Simulation summary

At the r2SCAN+rVV10 with HSE06 band edges level, a tellurium self-interstitial in Ba₂OTe (space group #129) (in the growth limit that most favours this defect) shows a defect formation energy of the 0 charge state for EF at the valence band edge of 2.46 eV, a defect formation energy of the -1 charge state for EF at the valence band edge of 4.76 eV and a defect formation energy of the -2 charge state for EF at the valence band edge of 7.07 eV.